When BaZn3Sn3 (R-3m) is calculated with r2SCAN meta-GGA, the volume of the conventional unit cell (hexagonal axes, Z = 6) is 1101 Å³ and the volume per atom is 26.22 Å³.

When NdLaK2O4 (I-4m2, no. 119) is calculated with MACE-MPA-0 (machine-learned potential), the volume of the conventional unit cell (16 atoms) is 288.0 Å³.

When Zr6C5 (C2/m) is calculated with PET-OMAD-S (machine-learned potential), the volume of the conventional unit cell (22 atoms) is 307.9 Å³.

When InTi2ZrC (P4/mmm, no. 123) is calculated with HSE06 hybrid DFT, the volume of the conventional unit cell (5 atoms) is 81.42 Å³.

We ran DFT (PBEsol) on SnWS4 (Imma, no. 74) and found that its volume of the conventional unit cell is 535.7 Å³ and its number of formula units Z is 4.

When CsAgF2 (P4/mmm) is calculated with DFT (PBEsol), the volume of the conventional unit cell (4 atoms) is 82.78 Å³.

When Ni2Co2Nb3Si5 (Pmm2, no. 25) is calculated with MACE-MPA-0 (machine-learned potential), the volume of the conventional unit cell is 177.1 Å³ and the number of atoms in the cell is 12.

When In3Cu2La3 (Cmcm, no. 63) is calculated with r2SCAN meta-GGA, the volume of the conventional unit cell (32 atoms) is 837.1 Å³.

We ran r2SCAN meta-GGA on NiCoFe2 (P4/mmm, no. 123) and found that its volume of the conventional unit cell is 45.72 Å³, its number of formula units Z is 1 and its volume per atom is 11.43 Å³.

When Ca3In4O9 (C2/m) is calculated with r2SCAN+rVV10, the volume of the conventional unit cell is 408.0 Å³, the number of atoms in the cell is 32 and the volume per atom is 12.75 Å³.

We ran MACE-MPA-0 (machine-learned potential) on GaZnPO (Pmc2_1, no. 26) and found that its volume of the conventional unit cell is 129.1 Å³ and its number of formula units Z is 2.

When GeSb2Se2Te2 (R-3m) is calculated with DFT (PBEsol), the volume of the conventional unit cell (hexagonal axes, 21 atoms) is 547.1 Å³.